Calculated properties

| Crystal | Space group | Case | Theory | Remark | Result |
|---|---|---|---|---|---|
| Sr2CuO3 | Immm | - | r²SCAN+rVV10 | - | density of states within about 0.4 eV of the Fermi level 0.119 states/eV per atom |
| Sc₃MoO₆ | R3̄, #148 | - | Boltzmann equation in r²SCAN+U | without scattering by spins | ratio of the best direction's lattice thermal conductivity to the worst's at 300 K by the Boltzmann equation in r2SCAN+U 1.05; lattice thermal conductivity in its worst direction at 300 K by the Boltzmann equation in r2SCAN+U 12.31 W/(m K); mean lattice thermal conductivity at 300 K by the Boltzmann equation in r2SCAN+U 12.51 W/(m K); mean lattice thermal conductivity in r2SCAN+U at 300 K in grains of 20 nm 4.38 W/(m K) |
| ZnGaAlO₄ | Imma, #74 | Zn vacancy, at the chemical potential limit most favorable to the defect | r²SCAN with HSE06 band edges | - | formation energy with Fermi level in mid gap 3.00 eV |
| YPdIn | Pnma, #62 | - | r2SCAN | - | nearest neighbours (Pd–In) 2.74 Å; nearest neighbours (Y–Pd) 2.91 Å |